Computed values

r2SCAN+rVV10 predicts that O1 Sb1 [Pm-3m] has a unit cell volume of 98.46 Å³, a number of formula units Z of 3 and a volume per atom of 16.41 Å³.

PBE+U gives K2AgVS4 [Fddd] a unit cell volume of 1757 Å³, a number of atoms in the cell of 64 and a volume per atom of 27.45 Å³.

r2SCAN predicts that Ag2 Pd3 Pt1 [P2<sub>1</sub>/m] has a volume of the conventional unit cell (Z = 2) of 187.9 Å³.

PBE0 predicts that Hf1 O4 Sr2 [P4<sub>2</sub>/ncm] has a volume of the unit cell (28 atoms) of 426.2 Å³.

HSE06 gives Mg3LuAl2N3O3 [C2/m] a cell volume V of 235.5 Å³ and a number of atoms in the cell of 24.

r2SCAN+rVV10 predicts that Bi1 F1 Sb1 [P-1] has a cell volume of 1764 Å³ and a number of formula units Z of 24.

r2SCAN gives Al1 In1 N4 Y2 [P-4m2] a cell volume V (8 atoms) of 119.4 Å³ and a volume per atom of 14.93 Å³.

optB88-vdW predicts that In3Al2N4Sb [R3m] has a cell volume V (hexagonal axes) of 511.3 Å³ and a number of atoms in the cell of 30.

PBE0 gives As1 Cs8 F21 Hf4 [P3m1] a unit cell volume (34 atoms) of 757.5 Å³.

r2SCAN predicts that LuNi6Se8 [Fm-3m] has a conventional cell volume (Z = 4) of 1432 Å³.

PBEsol gives MgNa2SnS4 [I-4] a volume of the conventional unit cell of 402.0 Å³, a number of formula units Z of 2 and a volume per atom of 25.12 Å³.

r2SCAN+rVV10 predicts that Cu1 K1 Pa1 Se4 [P2<sub>1</sub>/m] has a unit cell volume (14 atoms) of 347.9 Å³ and a volume per atom of 24.85 Å³.